{"formula": "Be2Ge3O8", "sg": "Pmn21", "xc": "DFT-r2SCAN", "unit-cell volume (26 atoms) [Å³]": 223.3, "volume per atom [Å³]": 8.590}
{"formula": "F6Na3Sb", "sg": "R3", "xc": "DFT-HSE06", "unit-cell volume (hexagonal axes) [Å³]": 439.4, "number of formula units Z": 3}
{"formula": "AsF6Na", "sg": "Fm-3m", "xc": "DFT-PBEsol", "unit-cell volume (32 atoms) [Å³]": 542.9}
{"formula": "Fe2Ni7Pt3", "sg": "C2/m", "xc": "SevenNet-l3i5 (machine-learned potential)", "unit-cell volume [Å³]": 293.9, "number of atoms in the cell": 24}
{"formula": "Co9HfZr2", "sg": "R-3m", "xc": "DFT-PBEsol", "unit-cell volume (hexagonal axes, Z = 3) [Å³]": 448.7, "volume per atom [Å³]": 12.46}
{"formula": "Al2AsGaP2", "sg": "P3m1", "xc": "PET-OMAD-S (machine-learned potential)", "unit-cell volume (Z = 1) [Å³]": 126.9}
{"formula": "CuPd5V4", "sg": "P4/m", "xc": "DFT-PBEsol", "unit-cell volume [Å³]": 135.3, "number of formula units Z": 1}
{"formula": "GaInScZn", "sg": "Pmmm", "xc": "DFT (LDA)", "unit-cell volume (4 atoms) [Å³]": 69.51}
{"formula": "AgAl4Au4Sr2Zn", "sg": "C2/m", "xc": "BEEF-vdW", "unit-cell volume [Å³]": 523.8, "number of atoms in the cell": 24}
{"formula": "Ba2IrCu", "sg": "Amm2", "xc": "DFT (LDA)", "unit-cell volume (Z = 2) [Å³]": 212.9, "volume per atom [Å³]": 26.61}
{"formula": "NbP2Ta", "sg": "Imm2", "xc": "WC", "unit-cell volume [Å³]": 124.8, "number of formula units Z": 2}
{"formula": "Mo3NbSe6Te2", "sg": "P3m1", "xc": "rev-vdW-DF2", "unit-cell volume [Å³]": 263.7, "number of atoms in the cell": 12}
{"formula": "Sr2Lu2O5", "sg": "P21/m", "xc": "DFT-r2SCAN", "unit-cell volume (72 atoms) [Å³]": 1055}
{"formula": "Cu3K4O6", "sg": "C2/m", "xc": "DFT-r2SCAN", "unit-cell volume (26 atoms) [Å³]": 427.7, "volume per atom [Å³]": 16.45}
{"formula": "Se8VW3", "sg": "Imm2", "xc": "r²SCAN+D3(BJ)", "unit-cell volume (24 atoms) [Å³]": 488.2}
{"formula": "WP", "sg": "P-6m2", "xc": "PET-OMAD-S (machine-learned potential)", "unit-cell volume [Å³]": 28.49, "number of atoms in the cell": 2, "volume per atom [Å³]": 14.24}
{"formula": "Se5SnTeZr2", "sg": "Cm", "xc": "r²SCAN+D3(BJ)", "unit-cell volume (18 atoms) [Å³]": 491.6}
{"formula": "CaHfIr2Nb", "sg": "I-4m2", "xc": "vdW-DF-C09", "unit-cell volume (10 atoms) [Å³]": 208.3}
{"formula": "Ge2MgO6Zn", "sg": "Cm", "xc": "MACE-MPA-0 (machine-learned potential)", "unit-cell volume [Å³]": 223.5, "number of atoms in the cell": 20, "volume per atom [Å³]": 11.17}
{"formula": "Ca2CeLiS3Se", "sg": "Pnma", "xc": "DFT-r2SCAN", "unit-cell volume (32 atoms) [Å³]": 766.4}
{"formula": "LiBeN", "sg": "Pnma", "xc": "DFT-HSE06", "unit-cell volume (Z = 4) [Å³]": 81.84}
{"formula": "Au3Li4Sb", "sg": "I4/mmm", "xc": "DFT-PBEsol", "unit-cell volume (16 atoms) [Å³]": 249.8}
{"formula": "Ag2CuMg", "sg": "I4/mmm", "xc": "EAM (force field)", "unit-cell volume (Z = 2) [Å³]": 136.2}
{"formula": "AlGa3Nb2Sb4Sc2", "sg": "Cm", "xc": "DFT-PBEsol", "unit-cell volume [Å³]": 464.6, "number of formula units Z": 2}